DFT results

TiSnO4 in Pmn21 was studied in MACE-MPA-0 (machine-learned potential), where its unit cell volume (Z = 2) equals 139.1 Å³ and its volume per atom equals 11.59 Å³.
Within r²SCAN, Rb2K2ZrPo4 in P4/nmm is found to have a unit cell volume of 748.6 Å³, a number of atoms in the cell of 18 and a volume per atom of 41.59 Å³.
hexagonal CaPt5 in P6/mmm was studied in revPBE, where its unit cell volume (6 atoms) equals 113.0 Å³.
Within GGA-PBEsol, tetragonal Al2PAs in P-4m2 is found to have a unit cell volume of 86.62 Å³ and a number of formula units Z of 1.
monoclinic Hg4Zn2SeTe5 in Cm was studied in r²SCAN, where its unit cell volume equals 768.1 Å³ and its number of formula units Z equals 2.
Within r²SCAN, In3Al2As5 in R-3m is found to have a unit cell volume (hexagonal axes) of 632.2 Å³ and a number of formula units Z of 3.
monoclinic Ni26Pt6Ge30BSb in Pm was studied in r²SCAN, where its unit cell volume (64 atoms) equals 889.0 Å³.
monoclinic Ni2O(SO4) in C2/m was studied in HSE, where its unit cell volume equals 392.3 Å³ and its number of atoms in the cell equals 32.
Within GGA-PBEsol, orthorhombic Ca2Al3 in Immm is found to have a unit cell volume of 239.9 Å³ and a number of formula units Z of 2.
Within GGA-PBEsol, trigonal Ga2AlP2Sb in P3m1 is found to have a unit cell volume of 138.4 Å³ and a number of formula units Z of 1.
monoclinic W2S3Te in P2/m was studied in r²SCAN+D3(BJ), where its unit cell volume equals 237.3 Å³ and its number of formula units Z equals 2.
Within r²SCAN, orthorhombic Ca2AlSi in Amm2 is found to have a unit cell volume of 208.1 Å³ and a number of formula units Z of 2.
Within rVV10, triclinic C14H12Ag2F6N4O4 in P-1 is found to have a unit cell volume of 438.7 Å³, a number of formula units Z of 1 and a volume per atom of 10.45 Å³.
Within HSE, wurtzite-derived Mg2PN3 is found to have a unit cell volume (Z = 4) of 256.8 Å³.
Ti2InN MAX phase was studied in r²SCAN, where its unit cell volume equals 114.4 Å³ and its number of formula units Z equals 2.
Within SevenNet-l3i5 (machine-learned potential), tetragonal V2MnCo in P4/mmm is found to have a unit cell volume of 47.89 Å³ and a number of atoms in the cell of 4.